Within r2SCAN meta-GGA, tetragonal LaNdS$_{2}$F$_{2}$ (P4mm, tetragonal) is found to have an electron density of states mass of 0.49 m_e, an effective density of conduction states at 300 K of 8.5e+18 per cm³, a distance to the next conduction band of 1.36 eV, a hole mass of 1.3 m_e, a hole density of states mass of 3.8 m_e and an effective density of valence states at 300 K of 1.9e+20 per cm³.

Within r2SCAN+U, monoclinic CoV$_{2}$F$_{9}$ (C2, monoclinic) (remark: has imaginary modes) is found to have a most imaginary phonon frequency of -53 cm-1.

Zr on Y's site next to a vacancy of O in cubic Y2O3 (Ia-3) was studied in r2SCAN meta-GGA, where its lowest energy found relative to the nearest pair (charge +3, 4.97 Å apart) equals -0.01 eV and its lowest energy found relative to the nearest pair (charge +3, 5.23 Å apart) equals 0.06 eV.

Within r2SCAN+U, double perovskite LiLa$_{2}$NbO$_{6}$ is found to have a density of 6.10 g/cm³ and an energy above competing phases of 5 meV/atom.

BaPdCuIn (R3m) was studied in r2SCAN meta-GGA (remark: metallic, and in good metals electrons carry most of the heat), where its bulk over shear modulus equals 2.63, its longitudinal sound speed equals 3.36 km/s, its transverse sound speed equals 1.69 km/s, its mean sound speed equals 1.89 km/s, its Debye temperature equals 191 K and its minimum lattice thermal conductivity equals 0.43 W/(m K).

tetragonal CrGeVO$_{6}$ (P4$_{2}$nm, tetragonal) (at 600 K) was studied in r2SCAN+U, where its lattice thermal conductivity within one 100 nm grain (a) equals 4.4 W/(m K), its lattice thermal conductivity within one 100 nm grain (b) equals 4.4 W/(m K) and its lattice thermal conductivity within one 100 nm grain (c) equals 4.5 W/(m K).

Within r2SCAN meta-GGA, the magnesium 2p core state in tetragonal MgGeP$_{2}$ (I$\bar{4}$2d, tetragonal) (reference: magnesium, in space group 194) is found to have a binding energy from the valence band top of 49.12 eV, a binding energy shift of -0.38 eV, an initial state part of the shift of -1.30 eV and a screening part of the shift of 0.92 eV.

cubic In$_{3}$PtSn$_{8}$ (Pm$\bar{3}$m, cubic) was studied in DFT (PBEsol), where its lowest optical phonon at the zone centre (negative if imaginary) equals 43.35 cm⁻¹.

Within r2SCAN+rVV10, triclinic ZnIn$_{2}$Te$_{2}$S$_{2}$ (P1, triclinic) is found to have a shear modulus of 18.7 GPa, a Young's modulus of 47.9 GPa, a Poisson ratio of 0.28, a density of 5.12 g/cm³, a hydrostatic bulk modulus of 35.9 GPa and a universal anisotropy index of 1.9.

rhombohedral Ca$_{6}$MgNi (R$\bar{3}$m, rhombohedral) was studied in r2SCAN meta-GGA, where its permittivity at 633 nm (ε1) equals -9.0 and its permittivity at 633 nm (ε2) equals 4.7.

tetragonal Ni$_{2}$B (I4/mcm, tetragonal) was studied in HSE06 hybrid DFT (remark: without LO-TO splitting), where its top optical phonon equals 459 cm-1.

S$_{\mathrm{Ge}}$ (next to 4 Sn) in orthorhombic ordered Si$_{0.5}$Ge$_{0.2}$Sn$_{0.3}$ (Imm2, orthorhombic) (1 in 6) was studied in r2SCAN meta-GGA, where its lattice constant a equals 4.017 Å, its lattice constant b equals 4.076 Å, its lattice constant c equals 30.09 Å, its mean distance from the doped site to its 4 nearest neighbours equals 2.728 Å and its change in volume per atom equals -0.464 %.

a-In-Hf-Sn-W-O (cation ratio In:Hf:Sn:W = 47:27:19:7) was studied in r2SCAN+rVV10 (remark: a learned potential made the glass; this method failed its lab check; its conductivities tend to be low), where its Allen-Feldman thermal conductivity (100 K) equals 0.412 W/(m K), its Allen-Feldman thermal conductivity (150 K) equals 0.547 W/(m K), its Allen-Feldman thermal conductivity (200 K) equals 0.644 W/(m K), its Allen-Feldman thermal conductivity (250 K) equals 0.713 W/(m K), its Allen-Feldman thermal conductivity (400 K) equals 0.822 W/(m K) and its Allen-Feldman thermal conductivity (500 K) equals 0.855 W/(m K).

Within DFT-LDA, Ti$_{2}$ZnC MAX phase is found to have a net moment of 0.00 μB/atom.

Within r2SCAN+rVV10 shifted to the HSE06 gap, C11H8N2OPbS (P-1) is found to have an onset of direct absorption at 1 per μm of 3.13 eV, a computed onset above band gap of 0.04 eV, an onset of direct absorption at 10 per μm of 3.38 eV, a direct absorption at 589 nm of 0.00 per μm and an efficiency of an ideal solar cell 0.5 μm thick by direct absorption of 3.1 %.

HfCo2Ga (P42/mmc) was studied in DFT (PBEsol), where its energy relative to the Fm-3m order equals 131.2 meV/atom.